Q: What does r²SCAN+rVV10 give for La6SnSe3S2 [C2/m]?
A: The interband ε2 (3 eV) is 4.4 and the interband ε2 (5 eV) is 6.9.

Task: estimate the DFT-r2SCAN result for BaSrGe2 [Pmc21].
Answer: interband ε2 (3 eV) 13 and interband ε2 (5 eV) 5.9

Task: estimate the DFT-r2SCAN result for Mg5PtZn4 [P4/mmm].
Answer: interband ε2 (3 eV) 6.3 and interband ε2 (5 eV) 2.2

Q: What does DFT-r2SCAN give for Pt5Au3 [Pmmm]?
A: The interband ε2 (3 eV) is 11 and the interband ε2 (5 eV) is 4.8.

Task: estimate the DFT-r2SCAN result for Ca3AuGa3 [C2/m].
Answer: interband ε2 (0.5 eV) 59, interband ε2 (0.75 eV) 37, interband ε2 (1 eV) 25, interband ε2 (1.25 eV) 20, interband ε2 (1.5 eV) 20 and interband ε2 (2 eV) 15

Task: estimate the DFT-r2SCAN result for CaLaAu4Zn2 [P4/mmm].
Answer: interband ε2 (0.5 eV) 105, interband ε2 (0.75 eV) 54, interband ε2 (1 eV) 35, interband ε2 (1.25 eV) 30, interband ε2 (1.5 eV) 21 and interband ε2 (2 eV) 10

Q: What does DFT-r2SCAN give for Sc4OsCu2Ga [R-3m]?
A: The interband ε2 (3 eV) is 12 and the interband ε2 (5 eV) is 10.

Q: What does DFT-r2SCAN give for Sr3Rh2 [Cmmm]?
A: The interband ε2 (0.5 eV) is 22, the interband ε2 (0.75 eV) is 20, the interband ε2 (1 eV) is 19, the interband ε2 (1.25 eV) is 19, the interband ε2 (1.5 eV) is 17 and the interband ε2 (2 eV) is 16.

Q: What does DFT-r2SCAN give for Pt2AuB2 [I4/mmm]?
A: The interband ε2 (3 eV) is 19 and the interband ε2 (5 eV) is 11.

Task: estimate the DFT-r2SCAN result for Sr2Ir3InGa4 [P-4m2].
Answer: interband ε2 (0.5 eV) 65, interband ε2 (0.75 eV) 58, interband ε2 (1 eV) 37, interband ε2 (1.25 eV) 27, interband ε2 (1.5 eV) 24 and interband ε2 (2 eV) 18

Task: estimate the r²SCAN+U result for MnPtCr2O8 [Cmmm].
Answer: interband ε2 (3 eV) 4.4 and interband ε2 (5 eV) 7.8

Q: What does DFT-r2SCAN give for Ca3ScHf2As6 [C2/m]?
A: The interband ε2 (3 eV) is 5.7 and the interband ε2 (5 eV) is 11.

Q: What does DFT-r2SCAN give for C15 YIr2 [Fd-3m]?
A: The interband ε2 (3 eV) is 16 and the interband ε2 (5 eV) is 5.9.

Q: What does DFT-r2SCAN give for Mg4RuIrSi2 [P-6m2]?
A: The interband ε2 (3 eV) is 9.1 and the interband ε2 (5 eV) is 9.4.

Q: What does r²SCAN+rVV10 give for La4CSeS2 [P2/m]?
A: The interband ε2 (3 eV) is 3.1 and the interband ε2 (5 eV) is 5.8.

Q: What does DFT-r2SCAN give for Ag6AuBi [P-6m2]?
A: The interband ε2 (3 eV) is 6.6 and the interband ε2 (5 eV) is 4.1.

Q: What does DFT-r2SCAN give for La2Pd6Sb3 [P-62m]?
A: The interband ε2 (3 eV) is 10 and the interband ε2 (5 eV) is 6.3.

Q: What does DFT-r2SCAN give for SrPdCd2 [Cmcm]?
A: The interband ε2 (3 eV) is 7.4 and the interband ε2 (5 eV) is 2.0.

Task: estimate the DFT-r2SCAN result for Y4Ge2C [Cmce].
Answer: interband ε2 (3 eV) 10 and interband ε2 (5 eV) 7.7

Task: estimate the DFT-r2SCAN result for Ta7Nb [I4/mmm].
Answer: interband ε2 (3 eV) 16 and interband ε2 (5 eV) 16

Q: What does DFT-r2SCAN give for SrPdRuO6 [P312]?
A: The interband ε2 (3 eV) is 5.2 and the interband ε2 (5 eV) is 3.0.

Task: estimate the DFT-r2SCAN result for Ca3Pd8Bi [R3m].
Answer: interband ε2 (0.5 eV) 75, interband ε2 (0.75 eV) 47, interband ε2 (1 eV) 31, interband ε2 (1.25 eV) 25, interband ε2 (1.5 eV) 27 and interband ε2 (2 eV) 18

Q: What does r²SCAN+rVV10 give for Sr2La4P3O2 [I4/mmm]?
A: The interband ε2 (0.5 eV) is 16, the interband ε2 (0.75 eV) is 10, the interband ε2 (1 eV) is 11, the interband ε2 (1.25 eV) is 5.7, the interband ε2 (1.5 eV) is 5.9 and the interband ε2 (2 eV) is 4.9.

Q: What does DFT-r2SCAN give for Th3Ni3Sn4 [I-43d]?
A: The interband ε2 (0.5 eV) is 87, the interband ε2 (0.75 eV) is 49, the interband ε2 (1 eV) is 26, the interband ε2 (1.25 eV) is 18, the interband ε2 (1.5 eV) is 15 and the interband ε2 (2 eV) is 19.

Task: estimate the DFT-r2SCAN result for Sr2AgSn5 [I4mm].
Answer: interband ε2 (3 eV) 9.4 and interband ε2 (5 eV) 5.8

Task: estimate the DFT-r2SCAN result for Zr3Zn4In2 [C2/m].
Answer: interband ε2 (0.5 eV) 23, interband ε2 (0.75 eV) 23, interband ε2 (1 eV) 24, interband ε2 (1.25 eV) 24, interband ε2 (1.5 eV) 23 and interband ε2 (2 eV) 18

Task: estimate the r²SCAN+rVV10 result for Sn5Te6 [C2/m].
Answer: interband ε2 (3 eV) 20 and interband ε2 (5 eV) 3.7

Task: estimate the DFT-r2SCAN result for WFe2Ir [P4/mmm].
Answer: interband ε2 (3 eV) 24 and interband ε2 (5 eV) 10

Q: What does DFT-r2SCAN give for Sc3Ru3Ge2Si [P-62m]?
A: The interband ε2 (0.5 eV) is 2.6, the interband ε2 (0.75 eV) is 5.7, the interband ε2 (1 eV) is 28, the interband ε2 (1.25 eV) is 21, the interband ε2 (1.5 eV) is 22 and the interband ε2 (2 eV) is 22.

Q: What does DFT-r2SCAN give for Sr2Ir3PdSi4 [P-4m2]?
A: The interband ε2 (3 eV) is 7.3 and the interband ε2 (5 eV) is 4.9.

Q: What does DFT-r2SCAN give for NbV4W5 [P4/mmm]?
A: The interband ε2 (3 eV) is 20 and the interband ε2 (5 eV) is 23.

Task: estimate the DFT-r2SCAN result for HfFeAl [Imma].
Answer: interband ε2 (3 eV) 13 and interband ε2 (5 eV) 7.3